Simulation summary

compound; symmetry; method; result
rhombohedral Ti3RuS6; R-3; DFT (r2SCAN); "energy above hull 0.0 meV/atom; cohesive energy 5.20 eV/atom; states at Fermi level 0.52 per eV per atom; unenhanced Sommerfeld coefficient 12.3 mJ/(mol K²); density 4.25 g/cm³"
rhombohedral KSmSe2; R-3m; r2SCAN+rVV10; "vibrational entropy (50 K) 20.4 J/(mol K); vibrational entropy (100 K) 62.4 J/(mol K); vibrational entropy (200 K) 122.0 J/(mol K); vibrational entropy (298 K) 160.0 J/(mol K); vibrational entropy (600 K) 228.4 J/(mol K); vibrational entropy (1000 K) 279.2 J/(mol K)"